Calculated properties

Q: What does HSE give for positive charge carriers (holes) in PrBr3 in P6_3/m, hexagonal?
A: The Seebeck coefficient at 300 K and a carrier concentration of 1e+18 cm⁻³ is 737 μV K⁻¹, the Seebeck coefficient at 300 K and a carrier concentration of 1e+19 cm⁻³ is 539 μV K⁻¹, the Seebeck coefficient at 300 K and a carrier concentration of 1e+20 cm⁻³ is 344 μV K⁻¹ and the Seebeck coefficient at 300 K and a carrier concentration of 1e+21 cm⁻³ is 160 μV K⁻¹.